Simulation summary

r2SCAN predicts that Zr<sub>4</sub>In<sub>3</sub>Al intermetallic (P4/mmm, #123) has a theoretical band gap of 0.00 eV.
HSE06+SOC gives the In<sub>0.5625</sub>Al<sub>0.4375</sub>As<sub>0.3125</sub>P<sub>0.6875</sub>/Ga<sub>0.3125</sub>In<sub>0.6875</sub>P interface, pseudomorphic on InP(001) an electron barrier from the first layer into the second of -0.358 eV, a hole barrier from the first layer into the second of -0.113 eV, a theoretical first layer's gap of 1.800 eV and a theoretical second layer's gap of 1.329 eV.
r2SCAN predicts that Y<sub>2</sub>PtAl<sub>3</sub> intermetallic (P6<sub>3</sub>/mmc, #194) has a reflectance (450 nm) of 45 %, a reflectance (550 nm) of 55 %, a reflectance (633 nm) of 49 % and a reflectance (650 nm) of 47 %.
r2SCAN predicts that Sc<sub>4</sub>Pt<sub>2</sub>In intermetallic (P6<sub>3</sub>/mmc, #194) has a states at the Fermi level of 0.66 per eV per atom.